Simulation summary

[r²SCAN] BFe2Si2Y (P4/mmm): elastic modulus c11 = 309 GPa, elastic modulus c12 = 86.4 GPa, elastic modulus c13 = 54.1 GPa, elastic modulus c33 = 317 GPa, elastic modulus c44 = 89.2 GPa, elastic modulus c66 = 33.7 GPa
[r²SCAN] B2Ru2Sm (Fddd): elastic modulus c44 = 44.0 GPa, elastic modulus c55 = 49.8 GPa, elastic modulus c66 = 91.1 GPa
[r2SCAN+rVV10] Al2BiSb (I-42d): elastic modulus c11 = 78.4 GPa, elastic modulus c12 = 38.5 GPa, elastic modulus c13 = 38.6 GPa, elastic modulus c33 = 78.4 GPa, elastic modulus c44 = 37.6 GPa, elastic modulus c66 = 37.5 GPa
[r2SCAN+U] Cr2O8Sr3 (C2): elastic modulus c44 = 34.1 GPa, elastic modulus c55 = 35.5 GPa, elastic modulus c66 = 36.2 GPa, elastic modulus c15 = 3.8 GPa, elastic modulus c25 = -5.3 GPa, elastic modulus c35 = 0.8 GPa
[r²SCAN] AlMn8Zr3 (Cm): elastic modulus c46 = -8.2 GPa
[r²SCAN] Mn2N6Sr5 (C2/c): elastic modulus c46 = -7.0 GPa
[r²SCAN] AuGaLa2 (Amm2): elastic modulus c11 = 85.8 GPa, elastic modulus c12 = 54.7 GPa, elastic modulus c13 = 38.5 GPa, elastic modulus c22 = 67.7 GPa, elastic modulus c23 = 49.6 GPa, elastic modulus c33 = 74.6 GPa
[r2SCAN+U] MgO10V4 (P-1): elastic modulus c45 = 2.7 GPa, elastic modulus c46 = 7.2 GPa, elastic modulus c56 = 0.1 GPa